DFT results

Ag6F5 [C2/m]; r2SCAN; E_above_hull: 19 meV atom⁻¹; cohesion energy: 3.03 eV per atom; DOS at EF: 0.14 per eV per atom; band-structure Sommerfeld coefficient γ_band: 3.6 mJ/(mol K²); mass density: 7.79 g/cm3
Mg17CoAl11 [No. 8]; r2SCAN; E_above_hull: 46 meV atom⁻¹; cohesion energy: 2.55 eV per atom; DOS at EF: 0.34 per eV per atom; band-structure Sommerfeld coefficient γ_band: 23.2 mJ/(mol K²); mass density: 2.29 g/cm3
Cs3HgBr6 [Cmc21]; r2SCAN+rVV10; E_above_hull: 69 meV atom⁻¹; cohesion energy: 2.56 eV per atom; DOS at EF: 0.04 per eV per atom; band-structure Sommerfeld coefficient γ_band: 1.0 mJ/(mol K²); mass density: 4.38 g/cm3; formation energy with SOC: -1.365 eV per atom
HfTi6Nb [No. 38]; r2SCAN; E_above_hull: 80 meV atom⁻¹; cohesion energy: 5.04 eV per atom; DOS at EF: 1.00 per eV per atom; band-structure Sommerfeld coefficient γ_band: 18.88 mJ/(mol K²); mass density: 6.43 g/cm3; formation energy with SOC: 0.071 eV per atom
TiTaNb6 [No. 38]; r2SCAN; E_above_hull: 16 meV atom⁻¹; cohesion energy: 6.39 eV per atom; DOS at EF: 1.38 per eV per atom; band-structure Sommerfeld coefficient γ_band: 26.00 mJ/(mol K²); mass density: 9.11 g/cm3; formation energy with SOC: 0.013 eV per atom
Ca4Ni2RuC5 [No. 12]; r2SCAN; E_above_hull: 40 meV atom⁻¹; cohesion energy: 5.37 eV per atom; DOS at EF: 0.39 per eV per atom; band-structure Sommerfeld coefficient γ_band: 11.0 mJ/(mol K²); mass density: 3.78 g/cm3
VSe2 [No. 166]; r2SCAN+rVV10; E_above_hull: 17 meV atom⁻¹; cohesion energy: 4.29 eV per atom; DOS at EF: 0.44 per eV per atom; band-structure Sommerfeld coefficient γ_band: 3.12 mJ/(mol K²); mass density: 5.51 g/cm3
Sc3Co2Ga [No. 123]; r2SCAN; E_above_hull: 0.0 meV atom⁻¹; cohesion energy: 4.52 eV per atom; DOS at EF: 0.35 per eV per atom; band-structure Sommerfeld coefficient γ_band: 4.92 mJ/(mol K²); mass density: 5.35 g/cm3
NaLaCo4P4 [No. 123]; r2SCAN; E_above_hull: 8 meV atom⁻¹; cohesion energy: 4.51 eV per atom; DOS at EF: 0.52 per eV per atom; band-structure Sommerfeld coefficient γ_band: 12.3 mJ/(mol K²); mass density: 5.91 g/cm3
BaInSb [No. 62]; r2SCAN+rVV10; E_above_hull: 0.0 meV atom⁻¹; cohesion energy: 3.47 eV per atom; DOS at EF: 0.08 per eV per atom; band-structure Sommerfeld coefficient γ_band: 0.57 mJ/(mol K²); mass density: 5.73 g/cm3; formation energy with SOC: -0.920 eV per atom
Sc6P2Te3S [No. 12]; r2SCAN; E_above_hull: 37 meV atom⁻¹; cohesion energy: 5.02 eV per atom; DOS at EF: 0.48 per eV per atom; band-structure Sommerfeld coefficient γ_band: 13.4 mJ/(mol K²); mass density: 4.76 g/cm3; formation energy with SOC: -1.622 eV per atom
AuCu3-type YbIn3; r2SCAN; E_above_hull: 0.0 meV atom⁻¹; cohesion energy: 2.79 eV per atom; DOS at EF: 0.40 per eV per atom; band-structure Sommerfeld coefficient γ_band: 3.76 mJ/(mol K²); mass density: 8.80 g/cm3; formation energy with SOC: -0.492 eV per atom